Formula; Space group; Theory; Result
matlockite-type BiOI; -; r2SCAN+rVV10; interlayer slip barrier per unit area 5.23 meV/Å²
Hf2AsTe2; R3m; r2SCAN+rVV10; "interlayer slip barrier per unit area 1.40 meV/Å²; sliding barrier ΔE_slide (larger value if there are two inequivalent gaps) 1.40 meV/Å²"
HfTe3; P21/m; r2SCAN+rVV10; "interlayer slip barrier per unit area 2.53 meV/Å²; sliding barrier ΔE_slide (larger value if there are two inequivalent gaps) 2.53 meV/Å²"
ScSI; Pmmn; r2SCAN+D4; interlayer slip barrier per unit area 3.26 meV/Å²
Zr2BBr2; R-3m; rev-vdW-DF2; "interlayer slip barrier per unit area 0.97 meV/Å²; sliding barrier ΔE_slide (larger value if there are two inequivalent gaps) 0.97 meV/Å²"
Sc2SiI2; R-3m; r2SCAN+rVV10; interlayer slip barrier per unit area 1.16 meV/Å²
AlSe; R3m; r2SCAN+D4; "interlayer slip barrier per unit area 0.87 meV/Å²; sliding barrier ΔE_slide (larger value if there are two inequivalent gaps) 0.87 meV/Å²"
Hf3Te2; I4/mmm; r2SCAN+rVV10; "interlayer slip barrier per unit area 7.36 meV/Å²; sliding barrier ΔE_slide (larger value if there are two inequivalent gaps) 7.36 meV/Å²"